DFT results

Compound	Space group	Theory	S$_{vib}$ at 50 K [J/(mol K)]	S$_{vib}$ at 100 K [J/(mol K)]	S$_{vib}$ at 200 K [J/(mol K)]	S$_{vib}$ at 298 K [J/(mol K)]	S$_{vib}$ at 600 K [J/(mol K)]	S$_{vib}$ at 1000 K [J/(mol K)]
V$_2$TiO$_4$	No. 227	r²SCAN+U	3.5	21.0	70.7	118.3	222.6	307.3